Simulation summary

crystal; symmetry; case; functional; remark; result; observed
Ti7NbN8; No. 225; at 600 K; DFT-r2SCAN; "metallic, and in good metals electrons carry most of the heat; by r2SCAN, their part is 27 W/(m K) at 300 K; the lattice part leaves out scattering by electrons, so may be too high"; "κph 14 W/mK; monoisotopic lattice thermal conductivity 14 W/mK; polycrystalline lattice thermal conductivity (100 nm grain size) 7.6 W/mK; thermal diffusivity of the lattice 3.4 mm²/s; ρc_v 3.97 MJ/(m³ K); heat-capacity-weighted anharmonic phonon linewidth as a percentage of frequency 3.1"; -
YSi2; P6/mmm; at 300 K; DFT-r2SCAN; "metallic, and in good metals electrons carry most of the heat; the lattice part leaves out scattering by electrons, so may be too high"; "lattice thermal conductivity along the a axis 3.2 W/mK; lattice thermal conductivity along the b axis 3.2 W/mK; phonon thermal conductivity parallel to c 2.7 W/mK"; -
AgGaGeS4; I-4; at 600 K; DFT-r2SCAN; -; "κph 1.2 W/mK; monoisotopic lattice thermal conductivity 1.2 W/mK; polycrystalline lattice thermal conductivity (100 nm grain size) 0.92 W/mK; thermal diffusivity of the lattice 0.69 mm²/s; ρc_v 1.77 MJ/(m³ K); heat-capacity-weighted anharmonic phonon linewidth as a percentage of frequency 4.8"; -
LaCrO3; No. 167; at 300 K; r2SCAN+U; -; "lattice thermal conductivity along the a axis 3.3 W/mK; lattice thermal conductivity along the b axis 3.3 W/mK; phonon thermal conductivity parallel to c 4.8 W/mK"; LaCrO3 (perovskite, Pnma): thermal conductivity = 0.04 W/(cm K)
BaSn2O3; No. 63; at 300 K; DFT-r2SCAN; -; "lattice thermal conductivity along the a axis 1.4 W/mK; lattice thermal conductivity along the b axis 0.91 W/mK; phonon thermal conductivity parallel to c 1.9 W/mK"; -
Ba2Y2O5; No. 12; at 300 K; DFT-r2SCAN; -; "κph 4.7 W/mK; monoisotopic lattice thermal conductivity 4.7 W/mK; polycrystalline lattice thermal conductivity (100 nm grain size) 3.1 W/mK; thermal diffusivity of the lattice 2.3 mm²/s; ρc_v 2.06 MJ/(m³ K); heat-capacity-weighted anharmonic phonon linewidth as a percentage of frequency 3.0"; -
Ba2P7Cl; No. 11; at 300 K; r2SCAN+rVV10; -; "κph 0.51 W/mK; monoisotopic lattice thermal conductivity 0.51 W/mK; polycrystalline lattice thermal conductivity (100 nm grain size) 0.44 W/mK; thermal diffusivity of the lattice 0.35 mm²/s; ρc_v 1.45 MJ/(m³ K); heat-capacity-weighted anharmonic phonon linewidth as a percentage of frequency 6.3"; -
LiNb3O8; P21/c; at 300 K; DFT-r2SCAN; -; "κph 2.7 W/mK; monoisotopic lattice thermal conductivity 2.7 W/mK; polycrystalline lattice thermal conductivity (100 nm grain size) 2.2 W/mK; thermal diffusivity of the lattice 1.0 mm²/s; ρc_v 2.71 MJ/(m³ K); heat-capacity-weighted anharmonic phonon linewidth as a percentage of frequency 3.5"; -